Li$_2$O$_8$IBr [I$\bar{4}$m2] by DFT (PBEsol) (remark: doubtful) → hole effective mass (harmonic mean over directions) 3.518 m₀
C$_7$H$_6$N$_4$Se$_3$ [P$\bar{1}$] by DFT-LDA (remark: doubtful) → hole effective mass (harmonic mean over directions) 3.752 m₀
KBaHgAs [F$\bar{4}$3m] by DFT (PBEsol) → hole effective mass (harmonic mean over directions) 0.392 m₀, G$_{VRH}$ 17.45 GPa, VRH Young's modulus 43.79 GPa, elastic modulus C$_{11}$ 49.42 GPa, elastic modulus C$_{12}$ 19.94 GPa
Mg3Zn4Te7 [R3m] by r²SCAN+D3(BJ) → hole effective mass (harmonic mean over directions) 0.350 m₀